Computed values

The (110) facet of cubic Y3SnC (#221) was studied in r2SCAN+rVV10, where its specific surface energy equals 1.49 J m-2. Within r2SCAN+rVV10, the (101) facet of tetragonal LiSn3 (#139) (remark: perhaps lowered by a distortion) is found to have a specific surface energy of 0.46 J m-2. The (010) surface of PdNiSi2 (Pmn21) (5.4 Å film) was studied in r2SCAN, where its specific surface energy equals 1.82 J m-2. The (010) facet of orthorhombic ordered Mg0.5Zn0.5O (#65) (15.4-Å-thick slab) was studied in PBE (remark: doubtful: it includes the strain energy of another functional's geometry), where its specific surface energy equals 3.14 J m-2. The (001) facet of tetragonal CsNi2P2 (#139) (another termination, nonmagnetic calculation) was studied in r2SCAN+rVV10, where its specific surface energy equals 0.79 J m-2. The (100) facet of cubic ScF3 (alternative slab cut) was studied in r2SCAN+rVV10 (remark: may be polar), where its specific surface energy equals 2.15 J m-2. The (100) surface of AlTaO4 (C2/m) (17.4 Å film) was studied in PBEsol, where its specific surface energy equals 1.57 J m-2. The (11-20) surface of ReRu (R-3m) (6.8 Å film) was studied in LDA (VWN) (remark: doubtful: it includes the strain energy of another functional's geometry), where its specific surface energy equals 3.53 J m-2. The (001) surface of TaNO (C2/m) (19.3 Å film) was studied in PET-MAD-S 1.6 (machine-learned potential), where its specific surface energy equals 1.22 J m-2. Within PET-OMat-S (machine-learned potential), the (11-20) surface of TiHfCN (R3m) (6.3 Å film) is found to have a specific surface energy of 2.85 J m-2. Within r2SCAN+rVV10, the (40-3) facet of monoclinic ZrSeS (#12) (remark: may be polar) is found to have a specific surface energy of 0.33 J m-2. Within r2SCAN, the (331) facet of cubic NaPaIr2 (#225) is found to have a specific surface energy of 0.98 J m-2. Within r2SCAN+rVV10, the (10-14) surface of Ba2AuO2Br (R-3m) is found to have a specific surface energy of 0.49 J m-2. Within r2SCAN, the (010) surface of HfPd (Cmcm) is found to have a specific surface energy of 1.72 J m-2. The (201) facet of monoclinic Sr2Pd6Tl (#12) was studied in r2SCAN, where its specific surface energy equals 1.00 J m-2. The (001) facet of B20 RuGe (4.8-Å-thick slab) was studied in PBEsol, where its specific surface energy equals 1.55 J m-2. The (112) facet of tetragonal SrPtP (#109) was studied in r2SCAN, where its specific surface energy equals 0.78 J m-2. Within PBE, the (010) facet of orthorhombic ordered TaAs0.5P0.5 (#44) (6.8-Å-thick slab) (remark: doubtful: it includes the strain energy of another functional's geometry) is found to have a specific surface energy of 2.42 J m-2. The (10-1) facet of monoclinic Cs2CuHS2 (#11) was studied in r2SCAN+rVV10, where its specific surface energy equals 0.26 J m-2. The (001) facet of tetragonal Ba2MgAl4Si (#99) was studied in PBE, where its specific surface energy equals 0.22 J m-2. The (11-20) facet of AlN (6.3-Å-thick slab) was studied in PBE, where its specific surface energy equals 2.19 J m-2. Within r2SCAN, the (0001) facet of hexagonal Mg3Au (#194) is found to have a specific surface energy of 0.91 J m-2. The (100) facet of tetragonal ZrIr5AuAl3 (#123) was studied in r2SCAN, where its specific surface energy equals 2.30 J m-2. The (11-20) surface of PdTe2 (P-3m1) (4.0 Å film) was studied in r2SCAN (remark: doubtful: it includes the strain energy of another functional's geometry), where its specific surface energy equals 0.49 J m-2. The (310) facet of tetragonal La4Bi (#87) was studied in r2SCAN+rVV10, where its specific surface energy equals 0.82 J m-2. The (010) surface of AlH3 (Pnnm) (7.3 Å film) was studied in PET-OMAD-S (machine-learned potential) (remark: doubtful: the cells may differ in a second way, such as a distortion that only some of them made, so their differences needn't come from the stated change), where its specific surface energy equals 0.27 J m-2. The (01-12) facet of ferroelectric LiTaO3 (#161) was studied in r2SCAN, where its specific surface energy equals 1.07 J m-2. The (100) facet of tetragonal YCuC (#131) was studied in r2SCAN, where its specific surface energy equals 1.82 J m-2. The (010) surface of VSi (Amm2) (10.5 Å film) was studied in CHGNet 0.3.0 (machine-learned potential) (remark: doubtful), where its specific surface energy equals 1.66 J m-2. Within LDA, the (100) surface of MgZr2TiBi2 (Immm) (4.2 Å film) (remark: doubtful: it includes the strain energy of another functional's geometry) is found to have a specific surface energy of 1.27 J m-2. The (10-10) facet of trigonal Ta2NbC3 (#164) (10.9-Å-thick slab) was studied in PBEsol, where its specific surface energy equals 3.67 J m-2. The (110) surface of FeAl (Pm-3m) (10.1 Å film) was studied in MEAM (force field), where its specific surface energy equals 1.67 J m-2.